Calculated properties

Within DFT (PBEsol), Ca3SiN (Pm-3m) is found to have an average distance an electron travels between collisions at 300 K of 3.723 nm.